DFT results

We ran DFT (LDA) on lead at the gallium position (next to 1 As, 2 P and 1 Sb) in Ga₃PAsSb in #31 (1/12 substitution) (remark: doubtful: it includes the strain energy of another functional's geometry) and found that its substitution energy is 1.50 eV. When chromium at the ruthenium position in Ru₂B₃ in #194 (1/16 substitution) is calculated with r²SCAN+rVV10, the substitution energy is 0.38 eV. We ran PET-OMAD-S (machine-learned potential) on silver at the platinum position (site 1 of 3) in Ba₂Pt₄Ga₃Sb in #21 (1/12 substitution) and found that its substitution energy is 0.92 eV. When vanadium at the chromium position in CrPO₅ in #9 (1/4 substitution) is calculated with DFT-r2SCAN, the substitution energy is -2.33 eV.